{"formula": "AgCu₂Ni₄", "sg": "Amm2", "xc": "EAM (force field)", "Voigt–Reuss–Hill shear modulus [GPa]": 43.40, "Young's modulus (Voigt–Reuss–Hill average) [GPa]": 115.9, "highest Γ-point phonon frequency of the simulation cell [cm-1]": 274.9, "ΔH_mix relative to Ni₄Cu₃ (I4/mmm) and Ni₄Ag₃ (I4/mmm) [meV per atom]": 32.43, "Poisson's ratio νH in the Hill approximation": 0.335, "polycrystalline longitudinal elastic wave velocity vl [km/s]": 4.392}
{"formula": "MgCaP₂O₇", "sg": "P-1", "case": "vanadium incorporated on the Mg sublattice", "xc": "r2SCAN with HSE06 band edges", "remark": "further charges may be stable", "transition level ε(2+/+) measured from the VBM [eV]": 1.48, "transition level ε(2+/+) measured down from the CBM [eV]": 5.73, "transition level ε(+/0) measured from the VBM [eV]": 3.37, "transition level ε(+/0) measured down from the CBM [eV]": 3.84, "transition level ε(0/3-) measured from the VBM [eV]": 6.26, "transition level ε(0/3-) measured down from the CBM [eV]": 0.96}
{"formula": "CuPd₃As", "sg": "P2₁/m", "xc": "DFT (r2SCAN)", "resistivity × MFP, worst axis [×10⁻¹⁶ Ω m²]": 23.4}
{"formula": "C₁₀H₁₄Cl₄N₄Zn", "sg": "C2/c", "xc": "hybrid DFT (HSE06)", "calculated band gap Eg [eV]": 4.00}
{"formula": "Sn₇Ni₂La₃", "sg": "Cmmm", "xc": "DFT (r2SCAN)", "unscreened intraband plasma energy [eV]": 2.83, "lowest principal unscreened plasma frequency [eV]": 1.85, "lowest plasmon frequency [eV]": 13.30, "percentage of solar radiation absorbed by an opaque slab [%]": 40, "fraction of daylight transmitted by a 10-nm-thick film [%]": 22, "hyperbolic spectral bandwidth Δ(ħω) [eV]": 0.00}
{"formula": "CaAuBi", "sg": "R3m", "xc": "r2SCAN+rVV10", "DOS(EF) (with SOC) [per eV per atom]": 0.25}
{"formula": "Bi₆PbTe₁₀", "sg": "R-3m", "xc": "r2SCAN+rVV10", "ab-plane hole mass [m₀]": 0.20, "effective hole mass along the crystallographic c axis [m₀]": 1.2}
{"formula": "amorphous Al₀.₆Sr₀.₄O₁.₃/GaN interface", "xc": "r2SCAN with hybrid band edges", "remark": "a learned potential made the glass; this method failed a lab check: barrier for electrons", "electron injection barrier [eV]": 2.00}
{"formula": "PdMn₅", "sg": "P-62m", "xc": "optB88-vdW", "cell volume per atom [Å³ per atom]": 11.4}
{"formula": "Ga₂Pt₂Mn", "sg": "Pmmn", "xc": "DFT (r2SCAN)", "Mn magnetic moment [μ_B]": 4.02}
{"formula": "La₄GeSiN", "sg": "Cmcm", "xc": "DFT (r2SCAN)", "net magnetization [T]": 0.020, "spin polarization at the Fermi level [%]": 23}
{"formula": "Fe₂Na₂OS₂", "sg": "I4/mmm", "xc": "hybrid DFT (HSE06)", "cell volume per atom [Å³ per atom]": 16.5}
{"formula": "Am₃Mn₂Sb₃O₁₄", "sg": "R-3m", "xc": "r2SCAN+U", "effective density of states for holes at T = 300 K [per cm³]": 3e+20, "separation of the two highest valence bands in the VBM spin channel [eV]": 0.00, "energy separation between the spin-up and spin-down valence-band maxima [eV]": 1.50}
{"formula": "ScBi₂O₄I", "sg": "P4/mmm", "xc": "r2SCAN shifted to the HSE06 gap + SOC", "ordinary-ray index of refraction at a wavelength of 589 nm": 2.79, "refractive index at 589 nm for light polarized along c": 2.70}
{"formula": "CdBr₂/HfSSe van der Waals heterostructure", "xc": "r2SCAN+rVV10", "adhesion energy [meV/Å²]": 11.2, "vdW gap width [Å]": 3.50, "interlayer dipole step [eV]": -0.0700}
{"formula": "ZrGaS", "sg": "P4/nmm", "xc": "DFT (r2SCAN)", "Ga-4s N(EF) per eV per Ga atom": 0.029, "Ga-4p N(EF) per eV per Ga atom": 0.41, "Zr-4d N(EF) per eV per Zr atom": 0.63, "S-3p N(EF) per eV per S atom": 0.080}
{"formula": "cubic KMgF₃(100) on an anti-Ruddlesden-Popper Ca₄P₂O(001) substrate", "xc": "r2SCAN+rVV10 with HSE06 band edges", "valence-band edge of KMgF₃ above that of Ca₄P₂O [eV]": -6.00, "conduction-band edge of KMgF₃ above that of Ca₄P₂O [eV]": 1.76}
{"formula": "Ag2InGaTe4", "sg": "I-42m", "xc": "r2SCAN+rVV10", "electron DOS effective mass [m₀]": 0.050, "conduction-band effective DOS at 300 K [per cm³]": 2.8e+17, "energy offset of the second conduction band from the first [eV]": 1.61, "hole effective mass [m₀]": 0.44, "mh* (DOS) [m₀]": 1.0, "effective density of states for holes at T = 300 K [per cm³]": 2.6e+19}
{"formula": "VTiO₄", "sg": "P2₁/c", "xc": "r2SCAN+U", "electron DOS effective mass [m₀]": 3.9, "conduction-band effective DOS at 300 K [per cm³]": 2e+20, "gap to the next-higher conduction band in the same spin channel [eV]": 0.00, "separation between the spin-up and spin-down conduction band minima [eV]": 0.80, "hole effective mass [m₀]": 9.9, "mh* (DOS) [m₀]": 8.4}
{"formula": "Al₅Rh₂", "sg": "P6₃/mmc", "case": "dilute solid solution of scandium", "xc": "DFT (r2SCAN)", "remark": "it replaces Al; with a chemical potential of -0.3 eV for the replaced atom", "impurity solution energy relative to its pure element [eV]": -0.44}
{"formula": "Ru₂SrO₆", "sg": "P-31m", "case": "600 K", "xc": "DFT (r2SCAN)", "median heat-carrier speed in the least thermally conductive direction [km/s]": 1.6, "τ_median of heat carriers along the axis of smallest κ [ps]": 4.7}
{"formula": "Sn₅Ru₃Sm₂", "sg": "I-43m", "xc": "DFT (r2SCAN)", "free-carrier plasma frequency [eV]": 2.12, "rms band velocity at the Fermi level [×10⁵ m/s]": 2.17, "bulk resistivity × electron mean free path [×10⁻¹⁶ Ω m²]": 27.1, "spin polarisation of the current [%]": -3}
{"formula": "Au₃Rh₂Ti₃", "sg": "P-62m", "xc": "DFT (r2SCAN)", "free-carrier plasma frequency [eV]": 2.76, "rms band velocity at the Fermi level [×10⁵ m/s]": 2.58, "bulk resistivity × electron mean free path [×10⁻¹⁶ Ω m²]": 17.8, "lowest plasma frequency ωp [eV]": 2.66, "Drude plasma energy (maximum over directions) [eV]": 2.95, "electrical resistivity times electron mean free path (ρ·λ) for transport along the best axis [×10⁻¹⁶ Ω m²]": 17.7}
{"formula": "Ir₂Ba₃H₁₂", "sg": "P-3m1", "case": "positive charge carriers (holes)", "xc": "HSE06 + SOC", "remark": "The holes are so heavy that they may hop rather than move in bands, which the calculation assumes", "Seebeck coefficient α for a doping density of 1e+18/cm³ at 300 K [μV K⁻¹]": 795, "Seebeck coefficient α for a doping density of 1e+19/cm³ at 300 K [μV K⁻¹]": 597, "Seebeck coefficient α for a doping density of 1e+20/cm³ at 300 K [μV K⁻¹]": 399, "Seebeck coefficient α for a doping density of 1e+21/cm³ at 300 K [μV K⁻¹]": 209}